formula & symmetry & theory & result \\
\hline
La$_{2}$Mn$_{3}$RuSi$_{4}$ & #12 & DFT (r2SCAN) & largest atomic moment 3.47 μB; magnetisation 0.00 T; size of the spin polarisation at Fermi level 0.0 %; lead of parallel spins over the best other order -174 meV per magnetic atom \\
Fe$_{4}$CoRhPd$_{2}$ & #139 & DFT (r2SCAN) & largest atomic moment 3.29 μB; magnetisation 1.79 T; size of the spin polarisation at Fermi level 73 %; lead of parallel spins over the best other order 104 meV per magnetic atom \\
MoP2O7 & P21 & r2SCAN+U & largest atomic moment 1.14 μB; magnetisation 0.17 T; lead of parallel spins over the best other order 1 meV per magnetic atom \\
full-Heusler Co$_{2}$ZrGa & #225 & DFT (PBE) & largest atomic moment 0.62 μB; magnetisation 0.21 T; size of the spin polarisation at Fermi level 95 %; lead of parallel spins over the best other order 10 meV per magnetic atom \\